First-principles data

* spinel Y2ZnSe4, substitutional nitrogen on the selenium site: r²SCAN+rVV10 with HSE06 band edges transition level above valence band (+1/-1) 0.20 eV, transition level below conduction band (+1/-1) 0.86 eV
* monoclinic Sr3MoO6 (space group P21/c, monoclinic), oxygen-site vacancy: HSE (remark: further charges may be stable; From another starting structure this defect rearranged the whole cell, so a lower form exists, its energies are upper limits, and its levels may be wrong) transition level above valence band (+2/+1) 3.06 eV, transition level below conduction band (+2/+1) 0.64 eV
* MgZn3Se4 (space group I-42m), Se vacancy: DD-RSH-CAM transition level above valence band (+2/0) 2.01 eV, transition level below conduction band (+2/0) 1.37 eV, transition level above valence band (0/-1) 3.19 eV, transition level below conduction band (0/-1) 0.20 eV, transition level above valence band (-1/-2) 3.34 eV, transition level below conduction band (-1/-2) 0.04 eV
* tetragonal Ag2HgGeS4 (space group I-42m, tetragonal), germanium-site vacancy: r²SCAN with HSE06 band edges (remark: further charges may be stable) transition level above valence band (+2/0) 0.77 eV, transition level below conduction band (+2/0) 0.46 eV, transition level above valence band (0/-1) 1.07 eV, transition level below conduction band (0/-1) 0.16 eV
* tetragonal calcium tungstate (CaWO4) (space group I41/a, tetragonal), substitutional nitrogen on the oxygen site: r²SCAN with HSE06 band edges transition level above valence band (+3/+2) 0.78 eV, transition level below conduction band (+3/+2) 4.91 eV, transition level above valence band (+2/+1) 1.51 eV, transition level below conduction band (+2/+1) 4.17 eV, transition level above valence band (+1/0) 1.73 eV, transition level below conduction band (+1/0) 3.96 eV
* Mg3BN3 (space group P4/mmm), N vacancy, site 1c at 0.5 0.5 0: r²SCAN with HSE06 band edges (remark: further charges may be stable) transition level above valence band (+3/+2) 0.14 eV, transition level below conduction band (+3/+2) 1.12 eV, transition level above valence band (+2/+1) 0.87 eV, transition level below conduction band (+2/+1) 0.39 eV, transition level above valence band (+1/0) 1.24 eV, transition level below conduction band (+1/0) 0.02 eV
* rhombohedral yttrium oxyfluoride (space group R-3m, rhombohedral), interstitial ruthenium atom: HSE transition level above valence band (+1/0) 4.69 eV, transition level below conduction band (+1/0) 1.96 eV
* monoclinic La2YRhO6 (space group P21/c, monoclinic), substitutional fluorine on the oxygen site, atomic position 4e: 0.15, 0.04, 0.26: HSE transition level above valence band (+1/0) 2.02 eV, transition level below conduction band (+1/0) 1.61 eV, transition level above valence band (0/-1) 3.09 eV, transition level below conduction band (0/-1) 0.54 eV
* tetragonal Ta4Co5As5 (space group I-4, tetragonal), substitutional tellurium on the arsenic site, Wyckoff position 2c at (0, 0.5, 0.25): HSE transition level above valence band (+1/0) 1.83 eV, transition level below conduction band (+1/0) 0.05 eV
* ilmenite-type ZnTiO3 (space group R-3), N on O's site: r²SCAN with HSE06 band edges (remark: further charges may be stable) transition level above valence band (+3/0) 1.62 eV, transition level below conduction band (+3/0) 3.14 eV, transition level above valence band (0/-1) 1.81 eV, transition level below conduction band (0/-1) 2.95 eV
* hexagonal GaTe (space group P63/mmc), As on Te's site: HSE transition level above valence band (0/-1) 0.04 eV, transition level below conduction band (0/-1) 0.86 eV
* rhombohedral SrLaAsSe (space group R3m, rhombohedral), substitutional fluorine on the selenium site: r²SCAN+rVV10 with HSE06 band edges transition level above valence band (+1/0) 1.35 eV, transition level below conduction band (+1/0) 0.02 eV
* tetragonal In2TeSe2 (space group I41md, tetragonal), selenium-site vacancy: DD-RSH-CAM transition level above valence band (+2/0) 0.80 eV, transition level below conduction band (+2/0) 1.91 eV, transition level above valence band (0/-1) 2.29 eV, transition level below conduction band (0/-1) 0.42 eV, transition level above valence band (-1/-2) 2.35 eV, transition level below conduction band (-1/-2) 0.36 eV
* Sr4Zr3TiO12 (space group P-1), Sr vacancy, site 2i at 0.0 0.48 0.74: HSE (remark: further charges may be stable) transition level above valence band (+2/0) 0.59 eV, transition level below conduction band (+2/0) 3.65 eV, transition level above valence band (0/-2) 1.06 eV, transition level below conduction band (0/-2) 3.18 eV
* tetragonal lithium calcium germanate (Li2CaGeO4) (space group I-42m, tetragonal), lithium-site vacancy: r²SCAN with HSE06 band edges (remark: further charges may be stable) transition level above valence band (0/-1) 1.52 eV, transition level below conduction band (0/-1) 4.66 eV
* monoclinic zirconia (space group P21/c, monoclinic), pair made of substitutional niobium on the zirconium site and substitutional calcium on the zirconium site: HSE (remark: the host may rearrange around Ca_Zr–Nb_Zr(+1)) transition level above valence band (+1/-1) 1.08 eV, transition level below conduction band (+1/-1) 4.13 eV
* monoclinic LuBiO3 (space group C2/c, monoclinic), bismuth antisite on the lutetium site, Wyckoff position 4c at (0.25, 0.25, 0): r²SCAN with HSE06 band edges (remark: further charges may be stable) transition level above valence band (+2/0) 1.72 eV, transition level below conduction band (+2/0) 2.38 eV
* rhombohedral HgGa4As4Se (space group R3m, rhombohedral), interstitial hydrogen atom: r²SCAN+rVV10 with HSE06 band edges (remark: further charges may be stable) transition level above valence band (+1/-1) 0.89 eV, transition level below conduction band (+1/-1) 0.10 eV
* Ag2HgSiS4 (space group Pmn21), Si vacancy: r²SCAN with HSE06 band edges (remark: further charges may be stable) transition level above valence band (-3/-4) 1.59 eV, transition level below conduction band (-3/-4) 0.06 eV
* Rh2O3(II)-type gallium oxide, substitutional fluorine on the oxygen site, Wyckoff position 4c at (0, 0.95, 0.25): DD-RSH-CAM transition level above valence band (+1/0) 5.43 eV, transition level below conduction band (+1/0) 0.01 eV
* orthorhombic Mg2OSe (space group Pmmn, orthorhombic), substitutional aluminum on the magnesium site, Wyckoff site 2b, x = 0.25, y = 0.75, z = 0.45: HSE (remark: further charges may be stable) transition level above valence band (+1/0) 3.55 eV, transition level below conduction band (+1/0) 0.02 eV
* monoclinic Y2Mo4O15 (space group P21/c, monoclinic), molybdenum interstitial: HSE (remark: further charges may be stable) transition level above valence band (+3/+2) 3.44 eV, transition level below conduction band (+3/+2) 1.36 eV, transition level above valence band (+2/+1) 4.21 eV, transition level below conduction band (+2/+1) 0.59 eV
* baddeleyite-type hafnium oxide, pair made of substitutional yttrium on the hafnium site and substitutional tin on the hafnium site: HSE transition level above valence band (+1/0) 0.24 eV, transition level below conduction band (+1/0) 5.44 eV, transition level above valence band (0/-1) 0.63 eV, transition level below conduction band (0/-1) 5.06 eV, transition level above valence band (-1/-3) 4.76 eV, transition level below conduction band (-1/-3) 0.92 eV
* orthorhombic ordered W0.5Mo0.5Se2 (space group Cmm2, orthorhombic), selenium-site vacancy, atomic position 4e: 0, 0.12, 0.33: HSE transition level above valence band (0/-1) 0.89 eV, transition level below conduction band (0/-1) 0.61 eV
* Cu4CdZnSn2S8 (space group P-42m), N on S's site, site 4n at 0.26 0.26 0.63: r²SCAN with HSE06 band edges transition level above valence band (0/-1) 0.06 eV, transition level below conduction band (0/-1) 1.07 eV
* monoclinic Sr6Y2Ga4O15 (space group C2, monoclinic), substitutional zirconium on the yttrium site: DD-RSH-CAM transition level above valence band (+1/-1) 5.67 eV, transition level below conduction band (+1/-1) 1.23 eV
* rhombohedral dysprosium oxyfluoride (DyOF) (space group R-3m, rhombohedral), substitutional chlorine on the oxygen site: HSE (remark: 4f levels left out) transition level above valence band (+1/0) 5.63 eV, transition level below conduction band (+1/0) 1.03 eV, transition level above valence band (0/-1) 5.80 eV, transition level below conduction band (0/-1) 0.86 eV
* cubic hafnium(IV) nitride (space group I-43d, cubic), substitutional oxygen on the nitrogen site: r²SCAN with HSE06 band edges (remark: further charges may be stable) transition level above valence band (+1/0) 1.94 eV, transition level below conduction band (+1/0) 0.00 eV
* orthorhombic Cu2CdGeTe2Se2 (space group Fmm2, orthorhombic), substitutional praseodymium on the cadmium site: HSE (remark: 4f levels left out) transition level above valence band (+1/0) 0.59 eV, transition level below conduction band (+1/0) 0.02 eV
* trigonal BaMg2Bi2 (space group P-3m1, trigonal), substitutional erbium on the barium site: r²SCAN+rVV10 with HSE06 band edges (remark: 4f levels left out) transition level above valence band (+1/0) 1.12 eV, transition level below conduction band (+1/0) 0.00 eV
* Li3NbO4 (space group I-43m), O vacancy, site 24g at 0.12 0.12 0.64: DD-RSH-CAM (remark: further charges may be stable) transition level above valence band (+2/+1) 4.52 eV, transition level below conduction band (+2/+1) 2.85 eV, transition level above valence band (+1/0) 5.57 eV, transition level below conduction band (+1/0) 1.80 eV
* wurtzite-derived Mg2SbN3, nitrogen interstitial: r²SCAN with HSE06 band edges (remark: further charges may be stable) transition level above valence band (+3/+2) 0.62 eV, transition level below conduction band (+3/+2) 2.08 eV, transition level above valence band (+2/+1) 0.73 eV, transition level below conduction band (+2/+1) 1.97 eV, transition level above valence band (0/-1) 2.43 eV, transition level below conduction band (0/-1) 0.27 eV